amorphous Ge23Se68Te9 by r²SCAN+rVV10 (remark: a learned potential made the glass) -> density 4.32 g/cm³
La3Ni3Ge (C2/m) by r²SCAN -> volume 21.9 Å³/atom
InCuIrZr (F-43m, #216) by PET-OMat-S (machine-learned potential) -> lowest optical phonon at the zone centre (negative if imaginary) 81.67 cm⁻¹
Mg2VRh3 (P4/mmm) by r²SCAN -> mean Bader basin volume (Mg) 5.1 Å³, mean Bader basin volume (V) 9.5 Å³, mean Bader basin volume (Rh) 22.0 Å³
(123)-oriented scheelite-type ZnSrF4 surface by r²SCAN (remark: perhaps lowered by a distortion) -> surface energy 0.58 J/m2
Pt7Ru (Fm-3m, #225) by r²SCAN -> computed band gap 0.00 eV
amorphous Al–Sr–Si–O (17.7 at.% Al, 17.7 at.% Sr, 6.8 at.% Si and 57.8 at.% O) by r²SCAN (remark: a learned potential made the glass) -> formation energy -3.186 eV/atom
Cu4AgPt3 (Pmm2, #25), -1% axial strain in the [010] direction by r²SCAN -> lattice constant a 2.726 Å, lattice constant b 7.461 Å, lattice constant c 5.405 Å, density 14.31 g/cm³, mean distance to the nearest neighbour 2.581 Å, shortest distance from Cu to its first shell of neighbours 2.560 Å